Simulation summary

palladium dioxide [Pnnm] by r2SCAN+rVV10 => volume of the unit cell 197.1 Å³, number of formula units Z 6
HgZn2S3 [Fdd2] by PBEsol => volume of the unit cell (96 atoms) 2024 Å³
Cu5Au [Amm2] by r2SCAN => volume of the unit cell (12 atoms) 151.4 Å³, volume per atom 12.62 Å³
K3AgPb2O6 [C2/m] by r2SCAN => volume of the unit cell 374.6 Å³, number of atoms in the cell 24, volume per atom 15.61 Å³